With r2SCAN, we obtain for As₃P [R3m, No. 160] a width of the hyperbolic range of photon energy of 0.00 eV, a chroma C* of 3, a lightness L* of 70, a redness a* of 0.00, a yellowness b* of -3 and a least plasma energy over polarisations of 1.87 eV.